DFT results

crystal  symmetry  case  theory  n-type carrier mobility at 300 K computed with AMSET [cm²/Vs]  AMSET electron mobility along the second-best axis at 300 K [cm²/Vs]  relative contribution of polar optical phonons to electron scattering in the pure crystal at 300 K [%]  Fröhlich scattering rate for electrons in the pristine material at 300 K [per ps]  AMSET-calculated mobility at 300 K for an electron concentration of 10¹⁹ cm⁻³ [cm²/Vs]  n-type electrical conductivity from AMSET at a carrier density of 10¹⁹ cm⁻³ and T = 300 K [S/cm]
SnAs₂  Pbam  temperature: 300, bands: hse06, carriers: electrons, doping: 19  AMSET without the carriers' screening of phonons (r2SCAN's bands fitted to HSE06's, with spin-orbit coupling)  1389  1014  87  6.1  521  835